DFT results

r2SCAN+U run on LiVO(CO₃) (P2₁/c) finished: computed minimum direct band gap = 1.35 eV
DFT-HSE06 run on CaCdHf₂O₆ (R-3) finished: computed minimum direct band gap = 5.37 eV, computed SOC-corrected band gap = 5.17 eV
DFT-HSE06 run on Ba₃SrTe₄ (Cmmm) finished: computed minimum direct band gap = 2.31 eV, computed SOC-corrected band gap = 2.01 eV, computed min. direct gap (incl. SOC) = 2.01 eV
DFT-HSE06 run on BeHI (Cmc2₁) finished: computed minimum direct band gap = 5.13 eV, computed SOC-corrected band gap = 4.71 eV, computed min. direct gap (incl. SOC) = 4.87 eV
DFT-HSE06 run on InSnI3 (Pnma) finished: computed minimum direct band gap = 1.54 eV
r2SCAN+rVV10 run on C₁₆H₁₆O₇ (Fdd2) finished: computed minimum direct band gap = 4.77 eV
DFT-HSE06 run on Y₂MgHfO₆ (P2₁/c) finished: computed minimum direct band gap = 6.70 eV, computed SOC-corrected band gap = 6.40 eV, computed min. direct gap (incl. SOC) = 6.68 eV
DFT-HSE06 run on Al3O5H (C2/c) finished: computed minimum direct band gap = 8.04 eV
DFT-HSE06 run on Tl₂CdBr₄ (Pbam) finished: computed minimum direct band gap = 3.70 eV, computed SOC-corrected band gap = 3.23 eV, computed min. direct gap (incl. SOC) = 3.43 eV
DFT-HSE06 run on Na3Mg2IrO6 (C2/m) finished: computed minimum direct band gap = 1.58 eV
DFT-HSE06 run on BaGeO(TeO₃)₂ (Ama2) finished: computed minimum direct band gap = 3.88 eV
DFT-r2SCAN run on KAg₅F₆ (C2/m) finished: computed minimum direct band gap = 0.71 eV
DFT-HSE06 run on Tl₂CuF₈ (C2/m) finished: computed minimum direct band gap = 2.67 eV, computed SOC-corrected band gap = 2.24 eV
DFT-HSE06 run on KPbMgCl₆ (P-31c) finished: computed minimum direct band gap = 0.91 eV, computed SOC-corrected band gap = 0.85 eV
DFT-HSE06 run on orthorhombic perovskite TbCoO₃ (remark: 4f levels left out) finished: computed minimum direct band gap = 3.14 eV
DFT-HSE06 run on Cu₅Mn₂(PO₄)₄(OH)₂ (P-1) finished: computed minimum direct band gap = 3.39 eV
DFT-HSE06 run on C₈H₁₀F₃N₃O₄ (P1) finished: computed minimum direct band gap = 5.71 eV, computed SOC-corrected band gap = 5.70 eV
DFT-HSE06 run on CaPd₃V₄O₁₂ (R-3) finished: computed minimum direct band gap = 1.22 eV
DFT-HSE06 run on LaPtCl (R-3m) finished: computed minimum direct band gap = 1.78 eV, computed SOC-corrected band gap = 1.39 eV, computed min. direct gap (incl. SOC) = 1.71 eV
GW (G0W0 from HSE06) run on V₅S₈ (C2/m) finished: computed minimum direct band gap = 1.07 eV, computed SOC-corrected band gap = 0.95 eV, quasiparticle renormalization factor Z at the VBM = 0.72, quasiparticle renormalization factor Z at the CBM = 0.71
DFT-HSE06 run on TlHg₂UF₆ (Fm-3m) finished: computed minimum direct band gap = 2.83 eV
DFT-HSE06 run on Na₅TaS₄Cl₂ (Amm2) finished: computed minimum direct band gap = 3.67 eV, computed SOC-corrected band gap = 3.63 eV, computed min. direct gap (incl. SOC) = 3.66 eV
r2SCAN+rVV10 run on CsInAl₂Cl₈ (R-3) finished: computed minimum direct band gap = 4.47 eV
DFT-HSE06 run on Li3CuTe2 (Ibam) finished: computed minimum direct band gap = 2.85 eV, computed SOC-corrected band gap = 2.40 eV, computed min. direct gap (incl. SOC) = 2.61 eV
DFT-HSE06 run on MgCdTe₂ (Pmn2₁) finished: computed minimum direct band gap = 2.35 eV, computed SOC-corrected band gap = 2.10 eV, computed min. direct gap (incl. SOC) = 2.10 eV
DFT-HSE06 run on CaAlSiO4(OH) (P212121) finished: computed minimum direct band gap = 7.38 eV
DFT-HSE06 run on SnGe₃Se₄ (Pm) finished: computed minimum direct band gap = 1.41 eV, computed SOC-corrected band gap = 1.14 eV, computed min. direct gap (incl. SOC) = 1.37 eV
DFT-HSE06 run on NaLa(SeO₃)₂ (P2₁/c) finished: computed minimum direct band gap = 5.08 eV, computed SOC-corrected band gap = 5.04 eV
GW (G0W0 from r2SCAN) run on Cd₂OS (Cm) finished: computed minimum direct band gap = 1.30 eV, quasiparticle renormalization factor Z at the VBM = 0.73, quasiparticle renormalization factor Z at the CBM = 0.79, computed SOC-corrected band gap = 1.30 eV, computed min. direct gap (incl. SOC) = 1.30 eV
DFT-r2SCAN run on Ag2TiSe3 (C2/m) finished: computed minimum direct band gap = 0.60 eV
DFT-HSE06 run on TlMnNpBr₆ (P-31c) finished: computed minimum direct band gap = 3.75 eV
DFT-HSE06 run on Pb₃O₄ (P2₁/c) finished: computed minimum direct band gap = 2.99 eV